NaTlS₂ (P6₃/mmc) by DFT-r2SCAN => total spin moment 0.00 μB per formula unit
IrCoNi₂Al₄ (Cm) by DFT-r2SCAN (remark: another spin order may be lower) => net magnetic moment 1.36 μB per formula unit
K₃CoF₅ (I4/mcm) by PBE+U (remark: another spin order may be lower) => net magnetic moment 3.00 μB per formula unit
rutile HfO2 (P42/mnm) by r2SCAN+rVV10 => net moment 0.00 μB/formula unit
Rb₃BaI₅ (P6₃/mmc) by DFT-r2SCAN => total magnetic moment per formula unit 0.00 μB
Cs₃Sc₂US₆ (C2/m) by r2SCAN+rVV10 => magnetic moment 3.0 μB per formula unit
Ti₂NbAl₂ (Pmn2₁) by DFT-PBEsol => total magnetic moment 0.00 μB per formula unit
BaMn2Bi2 (I4/mmm) by DFT-HSE06 => total magnetic moment 0.00 μB/formula unit
LuFe₄Ge₂ (P4₂/mnm) by HSE12 => magnetic moment per formula unit 10.90 μB
Li₂ZnGa (P4̄3m) by DFT-r2SCAN => total magnetic moment per formula unit 0.00 μB
TaBeAs (Pnma) by DFT-r2SCAN => net moment 0.00 μB/formula unit
NbTe₅ (Cmcm) by r2SCAN+rVV10 => total spin moment 0.00 μB/formula unit
LuNbC2 (R-3m) by DFT-r2SCAN => total spin moment 0.00 μB per formula unit
Zr2VW (R-3m) by DFT-PBEsol => total spin moment per formula unit 0.00 μB
Fe₄Pt₃Pd₂ (C2/m) by DFT-PBEsol => magnetic moment 13.54 μB per formula unit
cubic perovskite BaRuO₃ by AM05 => net magnetic moment 1.10 μB/formula unit
Fe2CoPd3Ni2 (Pmmm) by DFT-PBEsol (remark: another spin order may be lower) => total magnetic moment 9.96 μB/formula unit
Rb₂TlSb (Fm3̄m) by r2SCAN+rVV10 => net moment per formula unit 0.00 μB
SbAs₂S₃I₃ (P2₁) by r2SCAN+D4 => net moment 0.00 μB/formula unit
Ba₂AgO₃ (Immm) by r2SCAN+rVV10 => net magnetic moment 0.00 μB per formula unit
Mn₃SbF₁₂ (Im3̄m) by DFT-r2SCAN (remark: another spin order may be lower) => total spin moment 14.00 μB per formula unit
NbCu₃Bi₁₀ (I4/m) by r2SCAN+U => magnetic moment 0.00 μB/formula unit
BaNi9 (P-3) by DFT-r2SCAN (remark: the magnetic order is undecided) => total magnetic moment per formula unit 6.19 μB
Mo₂SiAs (P6̄m2) by DFT-r2SCAN => magnetic moment 0.00 μB per formula unit